Calculated properties

crystal & space group & functional & remark & result \\
\hline
C$_{13}$H$_{11}$Cl$_{2}$NO$_{2}$S & P-1 & r2SCAN+rVV10 & - & elastic constant (C45) -1.6 GPa; elastic constant (C46) 0.6 GPa; elastic constant (C56) 2.0 GPa \\
weberite-type Na$_{2}$MgInF$_{7}$ & - & r²SCAN & - & elastic constant (C11) 109 GPa; elastic constant (C12) 33.7 GPa; elastic constant (C13) 32.3 GPa; elastic constant (C22) 115 GPa; elastic constant (C23) 35.0 GPa; elastic constant (C33) 91.2 GPa \\
HgGaCl$_{3}$ & P2$_{1}$ & r2SCAN+rVV10 & - & elastic constant (C46) -4.0 GPa \\
6R-TaSe$_{2}$ & - & r2SCAN+rVV10 & - & elastic constant (C11) 161 GPa; elastic constant (C12) 40.2 GPa; elastic constant (C13) 10.6 GPa; elastic constant (C33) 47.4 GPa; elastic constant (C44) 14.3 GPa; elastic constant (C14) 4.4 GPa \\
Ag$_{2}$AlF$_{5}$ & Cmcm & r²SCAN & elastically unstable & elastic constant (C44) 15.3 GPa; elastic constant (C55) 5.6 GPa; elastic constant (C66) -17.1 GPa \\
Sr$_{3}$Pd$_{3}$Bi$_{4}$ & I-43d & r2SCAN+rVV10 & - & elastic constant (C11) 72.2 GPa; elastic constant (C12) 47.6 GPa; elastic constant (C44) 7.4 GPa \\
RbCd4AsP2 & R-3m & r2SCAN+rVV10 & - & elastic constant (C11) 94.9 GPa; elastic constant (C12) 38.0 GPa; elastic constant (C13) 23.4 GPa; elastic constant (C33) 62.8 GPa; elastic constant (C44) 21.0 GPa; elastic constant (C14) 3.7 GPa \\
PdAu$_{3}$In & Cmcm & r²SCAN & - & elastic constant (C44) 52.6 GPa; elastic constant (C55) 53.3 GPa; elastic constant (C66) 23.2 GPa \\
Na$_{2}$Al$_{2}$Si$_{3}$O$_{10}$·2H$_{2}$O & Fdd2 & r²SCAN & - & elastic constant (C44) 28.5 GPa; elastic constant (C55) 27.7 GPa; elastic constant (C66) 53.1 GPa \\
CaLa$_{2}$Ru & P2$_{1}$/m & r²SCAN & - & elastic constant (C44) 11.3 GPa; elastic constant (C55) 4.0 GPa; elastic constant (C66) 21.2 GPa; elastic constant (C15) 0.3 GPa; elastic constant (C25) 1.0 GPa; elastic constant (C35) 1.8 GPa \\
La2IrS5 & Pbam & r²SCAN & - & elastic constant (C44) 40.8 GPa; elastic constant (C55) 47.0 GPa; elastic constant (C66) 25.4 GPa \\
Y$_{3}$S$_{2}$ & R-3m & r²SCAN & - & elastic constant (C11) 141 GPa; elastic constant (C12) 32.2 GPa; elastic constant (C13) 52.6 GPa; elastic constant (C33) 134 GPa; elastic constant (C44) 48.0 GPa; elastic constant (C14) -19.6 GPa \\
K$_{3}$GeSe$_{3}$ & C2/m & r2SCAN+rVV10 & - & elastic constant (C11) 44.0 GPa; elastic constant (C12) 10.3 GPa; elastic constant (C13) 15.2 GPa; elastic constant (C22) 33.6 GPa; elastic constant (C23) 14.2 GPa; elastic constant (C33) 39.5 GPa \\
CaMg$_{3}$O$_{4}$ & Pmmm & r²SCAN & - & elastic constant (C44) 118 GPa; elastic constant (C55) 93.9 GPa; elastic constant (C66) 119 GPa \\
V$_{3}$O$_{5}$F & Pc & r2SCAN+U & - & elastic constant (C46) 2.3 GPa \\
Sr3Mg7Ag2 & R-3m & r²SCAN & - & elastic constant (C11) 52.0 GPa; elastic constant (C12) 17.8 GPa; elastic constant (C13) 23.4 GPa; elastic constant (C33) 58.4 GPa; elastic constant (C44) 17.7 GPa; elastic constant (C14) 1.9 GPa \\
La$_{2}$Ag$_{3}$Zn & Pmm2 & r²SCAN & - & elastic constant (C11) 54.4 GPa; elastic constant (C12) 43.4 GPa; elastic constant (C13) 47.3 GPa; elastic constant (C22) 110 GPa; elastic constant (C23) 66.8 GPa; elastic constant (C33) 108 GPa \\
CaLaCo$_{2}$ & Amm2 & r²SCAN & - & elastic constant (C44) 24.4 GPa; elastic constant (C55) 19.2 GPa; elastic constant (C66) 24.4 GPa \\
HgC$_{4}$N$_{2}$H$_{4}$Br$_{2}$ & C2/m & r2SCAN+rVV10 & - & elastic constant (C44) 3.3 GPa; elastic constant (C55) 5.4 GPa; elastic constant (C66) 6.7 GPa; elastic constant (C15) -5.0 GPa; elastic constant (C25) 3.3 GPa; elastic constant (C35) -1.8 GPa \\
Mg$_{6}$ZnGa$_{5}$ & Cmmm & r²SCAN & - & elastic constant (C44) 23.1 GPa; elastic constant (C55) 23.6 GPa; elastic constant (C66) 31.3 GPa \\
Y4GeAs2S & P2/m & r²SCAN & - & elastic constant (C44) 66.9 GPa; elastic constant (C55) 66.6 GPa; elastic constant (C66) 53.8 GPa; elastic constant (C15) -18.2 GPa; elastic constant (C25) 17.8 GPa; elastic constant (C35) -3.2 GPa \\
Cu$_{2}$PtO$_{5}$ & C2/c & r²SCAN & - & elastic constant (C44) 82.6 GPa; elastic constant (C55) 85.2 GPa; elastic constant (C66) 62.1 GPa; elastic constant (C15) 34.1 GPa; elastic constant (C25) -2.5 GPa; elastic constant (C35) -17.4 GPa \\
LaNi$_{2}$GeN & Cmcm & r²SCAN & - & elastic constant (C44) 60.1 GPa; elastic constant (C55) 96.3 GPa; elastic constant (C66) 79.2 GPa \\
Rh$_{2}$PtSn$_{2}$ & Cmc2$_{1}$ & r²SCAN & - & elastic constant (C44) 6.6 GPa; elastic constant (C55) 69.4 GPa; elastic constant (C66) 44.1 GPa \\
Sr$_{3}$ZnAl$_{4}$ & Pmmn & r²SCAN & - & elastic constant (C11) 82.5 GPa; elastic constant (C12) 22.4 GPa; elastic constant (C13) 18.6 GPa; elastic constant (C22) 57.1 GPa; elastic constant (C23) 12.9 GPa; elastic constant (C33) 106 GPa \\
La$_{2}$PtAu$_{2}$ & C2/m & r²SCAN & - & elastic constant (C11) 71.4 GPa; elastic constant (C12) 56.1 GPa; elastic constant (C13) 60.4 GPa; elastic constant (C22) 115 GPa; elastic constant (C23) 66.8 GPa; elastic constant (C33) 91.4 GPa \\
HfZrAs2 & P-6m2 & r²SCAN & - & elastic constant (C11) 189 GPa; elastic constant (C12) 91.5 GPa; elastic constant (C13) 99.1 GPa; elastic constant (C33) 220 GPa; elastic constant (C44) 118 GPa \\
ordered Ga$_{0.5}$Al$_{0.5}$ & C2/m & r²SCAN & - & elastic constant (C11) 97.2 GPa; elastic constant (C12) 66.4 GPa; elastic constant (C13) 61.5 GPa; elastic constant (C22) 89.9 GPa; elastic constant (C23) 62.7 GPa; elastic constant (C33) 93.5 GPa \\
Mg$_{3}$Co$_{2}$Ga$_{7}$ & C2/c & r²SCAN & - & elastic constant (C11) 154 GPa; elastic constant (C12) 49.2 GPa; elastic constant (C13) 48.9 GPa; elastic constant (C22) 132 GPa; elastic constant (C23) 53.9 GPa; elastic constant (C33) 172 GPa \\
Ca10(O2)(PO4)6 & P-3 & r²SCAN & - & elastic constant (C15) -1.1 GPa \\
Y$_{2}$ZnInAl & P2$_{1}$/m & r²SCAN & - & elastic constant (C11) 91.1 GPa; elastic constant (C12) 50.0 GPa; elastic constant (C13) 52.6 GPa; elastic constant (C22) 118 GPa; elastic constant (C23) 43.6 GPa; elastic constant (C33) 97.8 GPa \\
DyFeGe$_{2}$ & P2$_{1}$/m & r²SCAN & - & elastic constant (C46) -0.9 GPa \\